DFT results

| compound | symmetry | theory | result |
|---|---|---|---|
| LaPtAuGa2 | P4/nmm | PBEsol + SOC | plasma energy ħω_p 4.1 eV; Fermi-surface rms of the electron group velocity 0.47 ×10⁶ m/s; logarithmic average phonon frequency ω_log 7.5 meV; Allen–Dynes root-mean-square phonon frequency ω2 11 meV; product λ⟨ω²⟩ of electron-phonon coupling strength and mean-square phonon energy 84 meV²; λ-weighted median phonon energy 7.2 meV |
| Ti8AlC4 | I4/m | r2SCAN | a-axis plasma energy 2.0 eV; plasma frequency ωp along c 3.7 eV |
| Sr2CuO4 | I4/mmm | r2SCAN | a-axis plasma energy 4.1 eV; plasma frequency ωp along c 0.61 eV |
| B11 TiAg | - | r2SCAN | plasma energy ħω_p 4.4 eV; Fermi-surface rms of the electron group velocity 0.63 ×10⁶ m/s; logarithmic average phonon frequency ω_log 17 meV; Allen–Dynes root-mean-square phonon frequency ω2 21 meV; product λ⟨ω²⟩ of electron-phonon coupling strength and mean-square phonon energy 76 meV²; λ-weighted median phonon energy 18 meV |
| Ca2Rh5B4 | Fmmm | r2SCAN | plasma energy ħω_p 3.5 eV; Fermi-surface rms of the electron group velocity 0.40 ×10⁶ m/s; DOS at EF summed over both spin channels 0.41 per eV per atom; λe-ph 0.70; transport electron-phonon coupling constant 0.60; energy below which phonons contribute 50% of the transport coupling constant λtr 23 meV |
| YScIn6 | P4/mmm | r2SCAN | a-axis plasma energy 6.1 eV; plasma frequency ωp along c 6.1 eV |
| C15 NaAu2 | - | r2SCAN | plasma energy ħω_p 5.8 eV; Fermi-surface rms of the electron group velocity 1.04 ×10⁶ m/s; DOS at EF summed over both spin channels 0.24 per eV per atom; λe-ph 0.30; transport electron-phonon coupling constant 0.30; energy below which phonons contribute 50% of the transport coupling constant λtr 7.0 meV |
| PrCu4Al8 | I4/mmm | r2SCAN | plasma energy ħω_p 4.5 eV; Fermi-surface rms of the electron group velocity 0.71 ×10⁶ m/s; DOS at EF summed over both spin channels 0.24 per eV per atom; λe-ph 0.25; transport electron-phonon coupling constant 0.25; energy below which phonons contribute 50% of the transport coupling constant λtr 21 meV |
| Zr5Ge3 | P63/mcm | r2SCAN | plasma energy ħω_p 2.8 eV; Fermi-surface rms of the electron group velocity 0.39 ×10⁶ m/s; logarithmic average phonon frequency ω_log 18 meV; Allen–Dynes root-mean-square phonon frequency ω2 20 meV; product λ⟨ω²⟩ of electron-phonon coupling strength and mean-square phonon energy 110 meV²; λ-weighted median phonon energy 17 meV |
| YbMgGa4 | P-6m2 | r2SCAN | plasma energy ħω_p 3.0 eV; Fermi-surface rms of the electron group velocity 0.52 ×10⁶ m/s; DOS at EF summed over both spin channels 0.24 per eV per atom; λe-ph 0.17; transport electron-phonon coupling constant 0.19; energy below which phonons contribute 50% of the transport coupling constant λtr 14 meV |
| Y2Ni2In | Cmmm | r2SCAN | plasma energy ħω_p 4.4 eV; Fermi-surface rms of the electron group velocity 0.54 ×10⁶ m/s; DOS at EF summed over both spin channels 0.51 per eV per atom; λe-ph 0.27; transport electron-phonon coupling constant 0.29; energy below which phonons contribute 50% of the transport coupling constant λtr 14 meV |
| Ca2IrAl3 | P6_3/mmc | r2SCAN | plasma energy ħω_p 3.3 eV; Fermi-surface rms of the electron group velocity 0.42 ×10⁶ m/s; DOS at EF summed over both spin channels 0.48 per eV per atom; λe-ph 0.41; transport electron-phonon coupling constant 0.43; energy below which phonons contribute 50% of the transport coupling constant λtr 22 meV |
| SrMg2Ag | Cmcm | r2SCAN | a-axis plasma energy 5.0 eV; b-axis plasma energy 3.6 eV; plasma frequency ωp along c 4.8 eV |
| MoRu7 | P-6m2 | r2SCAN | plasma energy ħω_p 6.2 eV; Fermi-surface rms of the electron group velocity 0.49 ×10⁶ m/s; logarithmic average phonon frequency ω_log 23 meV; Allen–Dynes root-mean-square phonon frequency ω2 24 meV; product λ⟨ω²⟩ of electron-phonon coupling strength and mean-square phonon energy 310 meV²; λ-weighted median phonon energy 23 meV |
| Pd5InAs | P4/mmm | r2SCAN | a-axis plasma energy 3.1 eV; plasma frequency ωp along c 3.6 eV |
| SrPd2As2 | I4/mmm | r2SCAN | a-axis plasma energy 4.4 eV; plasma frequency ωp along c 5.6 eV |